Calculated properties

Calculations on C3SiTi8 [R-3m, #166] with rMS-RPBEl yield a formation energy of -0.4 eV per atom.